Computed values

## SbTeBr (P3m1, trigonal)
r2SCAN+rVV10 results
electron density-of-states effective mass: 0.23 m₀
300 K effective density of conduction-band states NC: 2.7e+18 cm⁻³
energy separation to the next conduction band: 0.62 eV
hole effective mass: 0.60 m₀
mh* (DOS): 0.74 m₀
valence-band effective DOS at 300 K: 1.6e+19 cm⁻³